Computed values

At the r2SCAN+D3(BJ) level, monoclinic ordered Bi2Te2.25S0.75 in Pm, monoclinic shows a reciprocal of the direction-averaged inverse hole effective mass of 0.277 m₀, a highest Γ-point phonon frequency of the simulation cell of 247.8 cm^-1 and an energy relative to the composition-weighted average of Bi2S3 and Bi2Te3 in their Pnma forms of 24.90 meV per atom.

According to r2SCAN+rVV10 with HSE06 band edges, P63mc InN(11-20) on F-43m LiAlGe(110) has a valence band offset (InN relative to LiAlGe) of -1.39 eV and a conduction band offset (InN relative to LiAlGe) of -1.04 eV.

According to r2SCAN + SOC, electrons in Ag3(NO3)2(N3) in Cmc21 has a thermopower S with 1e+18 carriers/cm³ at 900 K of -768 μV K⁻¹, a thermopower S with 1e+19 carriers/cm³ at 900 K of -570 μV K⁻¹, a thermopower S with 1e+20 carriers/cm³ at 900 K of -372 μV K⁻¹ and a thermopower S with 1e+21 carriers/cm³ at 900 K of -174 μV K⁻¹.

At the r2SCAN level, orthorhombic Zr3Co2Ir in Cmmm, orthorhombic shows a magnetic moment on the cobalt atom of 1.63 μ_B and a magnetic moment on the iridium atom of 0.17 μ_B.

At the HSE06 level, monoclinic In4Al3P5Sb2 in Cm, monoclinic shows a calculated maximum gap around the Fermi energy of 1.200 eV and a calculated energy separation between the highest filled and lowest empty states of 1.200 eV.

At the HSE06+D3(BJ) level, orthorhombic GeAsSe in Pnna, orthorhombic (under uniaxial strain of +1.5% in the [010] direction) shows a calculated direct band gap of 2.454 eV.

At the r2SCAN+rVV10 with HSE06 band edges level, cubic CaF2(111) deposited on cubic AlP(111)B, coincidence cell 3 shows a valence band offset (CaF2 relative to AlP) of -4.52 eV and a conduction band offset (CaF2 relative to AlP) of 2.71 eV.

At the r2SCAN level, orthorhombic CrNiB3 in Cmcm, orthorhombic shows an elastic constant C11 of 413 GPa, an elastic constant C12 of 114 GPa, an elastic constant C13 of 139 GPa, an elastic constant C22 of 580 GPa, an elastic constant C23 of 135 GPa and an elastic constant C33 of 559 GPa.